Compound	Space group	Theory	Result
CsHoS2	R-3m	r2SCAN+rVV10	rms displacement at 298 K (Cs, c) 0.112 Å; rms displacement at 298 K (Cs, perpendicular to c) 0.128 Å; rms displacement at 298 K (Ho, c) 0.090 Å; rms displacement at 298 K (Ho, perpendicular to c) 0.082 Å; rms displacement at 298 K (S, c) 0.091 Å; rms displacement at 298 K (S, perpendicular to c) 0.091 Å
Pt2Te3	R-3m	r2SCAN+rVV10	rms displacement at 298 K (Pt, c) 0.086 Å; rms displacement at 298 K (Pt, perpendicular to c) 0.069 Å; rms displacement at 298 K (Te, c) 0.088 Å; rms displacement at 298 K (Te, perpendicular to c) 0.078 Å
CuSnSbS4	Imma	r²SCAN	rms displacement at 298 K (Cu, a) 0.139 Å; rms displacement at 298 K (Cu, b) 0.114 Å; rms displacement at 298 K (Cu, c) 0.128 Å; rms displacement at 298 K (Sn, a) 0.114 Å; rms displacement at 298 K (Sn, b) 0.096 Å; rms displacement at 298 K (Sn, c) 0.107 Å
Sr2GdO4	Pbam	r²SCAN	rms displacement at 298 K (Sr, a) 0.074 Å; rms displacement at 298 K (Sr, b) 0.091 Å; rms displacement at 298 K (Sr, c) 0.078 Å; rms displacement at 298 K (Gd, a) 0.072 Å; rms displacement at 298 K (Gd, b) 0.072 Å; rms displacement at 298 K (Gd, c) 0.065 Å
MgCdS2	I-42d	r²SCAN	rms displacement at 298 K (Mg, c) 0.113 Å; rms displacement at 298 K (Mg, perpendicular to c) 0.115 Å; rms displacement at 298 K (Cd, c) 0.124 Å; rms displacement at 298 K (Cd, perpendicular to c) 0.124 Å; rms displacement at 298 K (S, c) 0.108 Å; rms displacement at 298 K (S, perpendicular to c) 0.109 Å
wurtzite BeO	P63mc	r²SCAN	rms displacement at 298 K (Be, c) 0.064 Å; rms displacement at 298 K (Be, perpendicular to c) 0.063 Å; rms displacement at 298 K (O, c) 0.055 Å; rms displacement at 298 K (O, perpendicular to c) 0.055 Å
Mg4TeSe2S	P-4m2	r2SCAN+rVV10	rms displacement at 298 K (S, c) 0.119 Å; rms displacement at 298 K (S, perpendicular to c) 0.106 Å
MnVSbO6	Pbcn	r2SCAN+U	rms displacement at 298 K (Mn, a) 0.075 Å; rms displacement at 298 K (Mn, b) 0.077 Å; rms displacement at 298 K (Mn, c) 0.075 Å; rms displacement at 298 K (V, a) 0.064 Å; rms displacement at 298 K (V, b) 0.061 Å; rms displacement at 298 K (V, c) 0.056 Å
Cs2PtF6 (cesium hexafluoroplatinate(IV))	P-3m1	r²SCAN	rms displacement at 298 K (Cs, c) 0.151 Å; rms displacement at 298 K (Cs, perpendicular to c) 0.135 Å; rms displacement at 298 K (Pt, c) 0.125 Å; rms displacement at 298 K (Pt, perpendicular to c) 0.110 Å; rms displacement at 298 K (F, c) 0.165 Å; rms displacement at 298 K (F, perpendicular to c) 0.148 Å
ZrSiS	P4/nmm	r²SCAN	rms displacement at 298 K (Zr, c) 0.059 Å; rms displacement at 298 K (Zr, perpendicular to c) 0.057 Å; rms displacement at 298 K (Si, c) 0.067 Å; rms displacement at 298 K (Si, perpendicular to c) 0.065 Å; rms displacement at 298 K (S, c) 0.071 Å; rms displacement at 298 K (S, perpendicular to c) 0.064 Å
6H-zinc selenide	-	r²SCAN	rms displacement at 298 K (Zn, c) 0.112 Å; rms displacement at 298 K (Zn, perpendicular to c) 0.112 Å; rms displacement at 298 K (Se, c) 0.096 Å; rms displacement at 298 K (Se, perpendicular to c) 0.096 Å
TiO(IO3)2	Cmc2_1	r2SCAN+rVV10	rms displacement at 298 K (O, a) 0.113 Å; rms displacement at 298 K (O, b) 0.118 Å; rms displacement at 298 K (O, c) 0.109 Å
δ-strontium metasilicate	-	r²SCAN	rms displacement at 298 K (O, a) 0.100 Å; rms displacement at 298 K (O, b) 0.099 Å; rms displacement at 298 K (O, c) 0.092 Å
Rb2SeO4 (rubidium selenate)	Pnma	r²SCAN	rms displacement at 298 K (O, a) 0.171 Å; rms displacement at 298 K (O, b) 0.182 Å; rms displacement at 298 K (O, c) 0.178 Å
CrNbS5	P2_1/m	r2SCAN+rVV10	rms displacement at 298 K (S, a) 0.091 Å; rms displacement at 298 K (S, b) 0.084 Å; rms displacement at 298 K (S, c) 0.091 Å
GaNb3(PO4)6	R3	r²SCAN	rms displacement at 298 K (Ga, c) 0.077 Å; rms displacement at 298 K (Ga, perpendicular to c) 0.072 Å; rms displacement at 298 K (Nb, c) 0.067 Å; rms displacement at 298 K (Nb, perpendicular to c) 0.063 Å; rms displacement at 298 K (P, c) 0.078 Å; rms displacement at 298 K (P, perpendicular to c) 0.071 Å
ZnPtTeO6	P-31c	r²SCAN	rms displacement at 298 K (Zn, c) 0.087 Å; rms displacement at 298 K (Zn, perpendicular to c) 0.083 Å; rms displacement at 298 K (Pt, c) 0.062 Å; rms displacement at 298 K (Pt, perpendicular to c) 0.050 Å; rms displacement at 298 K (Te, c) 0.064 Å; rms displacement at 298 K (Te, perpendicular to c) 0.052 Å
RbAg2FeV2O8	P-3	r2SCAN+U	rms displacement at 298 K (V, c) 0.081 Å; rms displacement at 298 K (V, perpendicular to c) 0.073 Å; rms displacement at 298 K (O, c) 0.112 Å; rms displacement at 298 K (O, perpendicular to c) 0.106 Å
DyVO3	Pnma	r2SCAN+U	rms displacement at 298 K (O, a) 0.071 Å; rms displacement at 298 K (O, b) 0.073 Å; rms displacement at 298 K (O, c) 0.071 Å
CrTeSe4	P2/m	r2SCAN+rVV10	rms displacement at 298 K (Se, a) 0.108 Å; rms displacement at 298 K (Se, b) 0.093 Å; rms displacement at 298 K (Se, c) 0.099 Å
beta-tungsten hexachloride	-	r2SCAN+rVV10	rms displacement at 298 K (W, c) 0.136 Å; rms displacement at 298 K (W, perpendicular to c) 0.129 Å; rms displacement at 298 K (Cl, c) 0.170 Å; rms displacement at 298 K (Cl, perpendicular to c) 0.168 Å
Cu2SnSeS2	Cmc21	r²SCAN	rms displacement at 298 K (Cu, a) 0.135 Å; rms displacement at 298 K (Cu, b) 0.133 Å; rms displacement at 298 K (Cu, c) 0.128 Å; rms displacement at 298 K (Sn, a) 0.101 Å; rms displacement at 298 K (Sn, b) 0.103 Å; rms displacement at 298 K (Sn, c) 0.101 Å
Ag2MgGeTe4	I-42m	r2SCAN+rVV10	rms displacement at 298 K (Te, c) 0.138 Å; rms displacement at 298 K (Te, perpendicular to c) 0.147 Å
BaGa2Te2S2	Cccm	r2SCAN+rVV10	rms displacement at 298 K (Ba, a) 0.158 Å; rms displacement at 298 K (Ba, b) 0.111 Å; rms displacement at 298 K (Ba, c) 0.142 Å; rms displacement at 298 K (Ga, a) 0.093 Å; rms displacement at 298 K (Ga, b) 0.133 Å; rms displacement at 298 K (Ga, c) 0.124 Å
AuAlTe2	Ibam	r2SCAN+rVV10	rms displacement at 298 K (Te, a) 0.118 Å; rms displacement at 298 K (Te, b) 0.132 Å; rms displacement at 298 K (Te, c) 0.123 Å
BaIr2B2	I4/mmm	r²SCAN	rms displacement at 298 K (Ba, c) 0.082 Å; rms displacement at 298 K (Ba, perpendicular to c) 0.096 Å; rms displacement at 298 K (Ir, c) 0.077 Å; rms displacement at 298 K (Ir, perpendicular to c) 0.051 Å; rms displacement at 298 K (B, c) 0.099 Å; rms displacement at 298 K (B, perpendicular to c) 0.069 Å
EuFe4Al8	I4/mmm	r²SCAN	rms displacement at 298 K (Eu, c) 0.074 Å; rms displacement at 298 K (Eu, perpendicular to c) 0.068 Å; rms displacement at 298 K (Fe, c) 0.064 Å; rms displacement at 298 K (Fe, perpendicular to c) 0.067 Å; rms displacement at 298 K (Al, c) 0.079 Å; rms displacement at 298 K (Al, perpendicular to c) 0.076 Å
CoAsS (cobalt sulfarsenide)	Pca2_1	r²SCAN	rms displacement at 298 K (Co, a) 0.054 Å; rms displacement at 298 K (Co, b) 0.053 Å; rms displacement at 298 K (Co, c) 0.054 Å; rms displacement at 298 K (As, a) 0.057 Å; rms displacement at 298 K (As, b) 0.057 Å; rms displacement at 298 K (As, c) 0.057 Å
Ba4PbCl10	R-3m	r2SCAN+rVV10	rms displacement at 298 K (Ba, c) 0.120 Å; rms displacement at 298 K (Ba, perpendicular to c) 0.114 Å; rms displacement at 298 K (Pb, c) 0.130 Å; rms displacement at 298 K (Pb, perpendicular to c) 0.265 Å; rms displacement at 298 K (Cl, c) 0.130 Å; rms displacement at 298 K (Cl, perpendicular to c) 0.129 Å
Ca2BiInO6	P2_1/c	r²SCAN	rms displacement at 298 K (In, a) 0.066 Å; rms displacement at 298 K (In, b) 0.062 Å; rms displacement at 298 K (In, c) 0.063 Å; rms displacement at 298 K (O, a) 0.091 Å; rms displacement at 298 K (O, b) 0.090 Å; rms displacement at 298 K (O, c) 0.098 Å
MgCo6P4	P-6m2	r²SCAN	rms displacement at 298 K (Mg, c) 0.079 Å; rms displacement at 298 K (Mg, perpendicular to c) 0.089 Å; rms displacement at 298 K (Co, c) 0.066 Å; rms displacement at 298 K (Co, perpendicular to c) 0.060 Å; rms displacement at 298 K (P, c) 0.060 Å; rms displacement at 298 K (P, perpendicular to c) 0.060 Å
K2Cu3P4O12F4	P21/c	r²SCAN	rms displacement at 298 K (F, a) 0.126 Å; rms displacement at 298 K (F, b) 0.145 Å; rms displacement at 298 K (F, c) 0.114 Å